Task: estimate the r²SCAN with independent particles and HSE06's gap, at long wavelengths result for La7 Nb3 O30 W4 (space group P-1, no. 2).
Answer: Δn(ω→0) in the IPA 0.137 and static refractive index in the independent-particle approximation 2.16